First-principles data

| Compound | Space group | Method | Remark | Result |
|---|---|---|---|---|
| MnFe2F8 | I-42m, No. 121 | HSE06 | not the ground state | cell volume 256.6 Å³; number of atoms in the cell 22 |
| Zr3N3ICl3 | P-1 | r2SCAN+rVV10 | - | unit cell volume (Z = 2) 441.4 Å³ |
| ZrTi6N7 | R-3m | r2SCAN+rVV10 | - | cell volume (hexagonal axes) 413.5 Å³; number of formula units Z 3 |
| Co2RuNiCu3 | Amm2, No. 38 | PBEsol | - | cell volume V 313.0 Å³; number of atoms in the cell 28; volume per atom 11.18 Å³ |